## HgCd3Se2Te2 (space group Amm2)
PET-MAD-S 1.6 (machine-learned potential) results
volume of the conventional unit cell: 514.4 Å³
number of atoms in the cell: 16

## K3Pd7B2 (space group R-3m, No. 166)
r2SCAN meta-GGA results
volume of the conventional unit cell (hexagonal axes): 635.0 Å³
number of formula units Z: 3
volume per atom: 17.64 Å³

## FeB-type LaSi
DFT (PBEsol) results
volume of the conventional unit cell: 198.3 Å³
number of formula units Z: 4

## body-centered cubic Ag
EAM (force field) results
volume of the conventional unit cell: 35.34 Å³
number of atoms in the cell: 2

## NiSbAs (space group Cc, No. 9)
r2SCAN meta-GGA results
volume of the conventional unit cell: 245.2 Å³
number of atoms in the cell: 12
volume per atom: 20.43 Å³

## Sr2SiS4 (space group Pnma, No. 62)
r2SCAN meta-GGA results
volume of the conventional unit cell (28 atoms): 683.8 Å³

## AuScZn2 (space group Fm-3m, No. 225)
PET-OMAD-S (machine-learned potential) results
volume of the conventional unit cell (Z = 4): 252.0 Å³

## rock-salt WC
DFT (PBE) results
volume of the conventional unit cell: 84.24 Å³
number of atoms in the cell: 8

## Co3Ni2Si10 (space group R-3m)
DFT (PBEsol) results
volume of the conventional unit cell (hexagonal axes): 568.3 Å³
number of atoms in the cell: 45
volume per atom: 12.63 Å³

## Cu2ThTi2O7 (space group Pnnm, No. 58)
HSE06 hybrid DFT results
volume of the conventional unit cell (48 atoms): 599.0 Å³

## BeZn3S4 (space group R3m, No. 160)
PET-OMat-S (machine-learned potential) results
volume of the conventional unit cell (hexagonal axes, 24 atoms): 450.2 Å³
volume per atom: 18.76 Å³

## KGaSe2 (space group C2/c, No. 15)
r2SCAN meta-GGA results
volume of the conventional unit cell (64 atoms): 1833 Å³

## Ti15S28 (space group P312, No. 149)
r2SCAN+D4 results
volume of the conventional unit cell (43 atoms): 845.8 Å³

## ordered Ta0.6Nb0.4 (space group I4/mmm, No. 139)
r2SCAN meta-GGA results
volume of the conventional unit cell (10 atoms): 180.2 Å³
volume per atom: 18.02 Å³

## WMoO6 (space group P21)
DFT (PBE) results
volume of the conventional unit cell: 230.4 Å³
number of atoms in the cell: 16

## BaTc2As2 (space group I4/mmm)
r2SCAN meta-GGA results
volume of the conventional unit cell: 219.6 Å³
number of atoms in the cell: 10

## wülfingite (Zn(OH)2)
r2SCAN meta-GGA results
volume of the conventional unit cell: 209.2 Å³
number of formula units Z: 4

## SnOS (space group P213)
MACE-MPA-0+D3(BJ) (machine-learned potential) results
volume of the conventional unit cell (12 atoms): 185.4 Å³
volume per atom: 15.45 Å³

## RbCu3Se2 (space group C2/m, No. 12)
HSE06 hybrid DFT results
volume of the conventional unit cell (24 atoms): 510.0 Å³

## Ba2SrCa3Hg4 (space group Pm)
DFT (PBE) results
remark: doubtful: it relaxed to a cell whose proportions differ from the given one's by over 8%
volume of the conventional unit cell: 332.9 Å³
number of atoms in the cell: 10

## cubic VC
GFN1-xTB (tight binding) results
volume of the conventional unit cell: 70.21 Å³
number of formula units Z: 4

## omega-Fe
EAM (force field) results
volume of the conventional unit cell (3 atoms): 35.53 Å³

## Al2CS (space group I-42d, No. 122)
PET-OMat-S+D3(BJ) (machine-learned potential) results
volume of the conventional unit cell (Z = 4): 241.3 Å³

## tetragonal perovskite BaTiO3
DFT (PBEsol) results
volume of the conventional unit cell (Z = 1): 63.28 Å³
volume per atom: 12.66 Å³

## Pd3Au2Cd (space group C2/m, No. 12)
r2SCAN meta-GGA results
volume of the conventional unit cell (12 atoms): 197.0 Å³

## ThCuAsP (space group P4/nmm, No. 129)
r2SCAN meta-GGA results
volume of the conventional unit cell (8 atoms): 153.4 Å³

## BeHg2Zn2Se5 (space group I-4m2, No. 119)
DFT (PBEsol) results
volume of the conventional unit cell: 471.9 Å³
number of formula units Z: 2

## CeNiGa2 (space group Cmcm, No. 63)
r2SCAN meta-GGA results
volume of the conventional unit cell (16 atoms): 297.4 Å³
volume per atom: 18.59 Å³

## Ti3Mn4Sb (space group Im-3m)
r2SCAN meta-GGA results
volume of the conventional unit cell (Z = 2): 241.0 Å³

## InTiCl3 (space group Pnma)
r2SCAN+rVV10 results
volume of the conventional unit cell: 496.8 Å³
number of formula units Z: 4

## K3Cu3P2 (space group R-3m)
r2SCAN meta-GGA results
volume of the conventional unit cell (hexagonal axes): 555.1 Å³
number of atoms in the cell: 24

## hcp Al (space group P63/mmc)
DFT (PBE) results
volume of the conventional unit cell (2 atoms): 33.06 Å³